NpPO4Cl [#12] | r2SCAN meta-GGA | energy above hull (E_hull) 0.0 meV/atom | cohesive energy (E_coh) 5.75 eV per atom | ρ 5.80 g/cm³ | formation enthalpy with spin-orbit coupling -2.830 eV per atom
cubic niobium monocarbide | r2SCAN meta-GGA | CIELAB lightness 71 | color coordinate a* 1 | CIE 1976 b* coordinate 10 | chroma C* 10